First-principles data

## monoclinic MgCdV$_2$O$_7$ [C2]
r²SCAN results
mode-averaged Grüneisen parameter at room temperature: 0.652
molar heat capacity at constant pressure and 300 K: 203.5 J/(mol K)
entropy at 298.15 K: 231.1 J/(mol K)